Computed values

| formula | symmetry | system | functional | remark | result |
|---|---|---|---|---|---|
| SrY3Al8 | R3m | - | r2SCAN | - | states at the Fermi level per eV per atom of its element (Sr 4d) 0.64; states at the Fermi level per eV per atom of its element (Y 4d) 1.11; states at the Fermi level per eV per atom of its element (Al 3p) 0.39 |
| BaRhSiO6 | P312 | - | HSE12s | - | net moment 0.33 μB/atom |
| Na2BaMg(PO4)2 | P-3 | evaluated at temperature T = 300 K | r2SCAN | - | frequency below which heat is carried in 100 nm grains (50%) 96 cm-1; frequency below which heat is carried in 100 nm grains (90%) 253 cm-1 |
| SrLaSbTe | R3m | - | r2SCAN and r2SCAN+rVV10 | - | largest Pockels coefficient 2.24 pm/V; largest n3r 60.0 pm/V; largest n3r over the permittivity along the field 3.82 pm/V |
| TlAlO2 | Ima2 | - | PBEsol | - | hole mass (harmonic mean over directions) 4.505 m_e |
| FeCoIr4 | Cmc2_1 | - | r2SCAN | - | electrons per atom (filled shells, Fe 3d) 6.5; band centre from the Fermi level (filled shells, Fe 3d) -3.46 eV; electrons per atom (filled shells, Co 3d) 7.7; band centre from the Fermi level (filled shells, Co 3d) -2.56 eV; electrons per atom (filled shells, Ir 5d) 7.9; band centre from the Fermi level (filled shells, Ir 5d) -3.77 eV |
| Al2S3 | R-3c | - | r2SCAN | without LO-TO splitting | top optical phonon 411 cm-1 |
| Ba3NbSn2O9 | P-3m1 | - | mBEEF | - | density of states within about 0.4 eV of the Fermi level 0.231 states/eV per atom |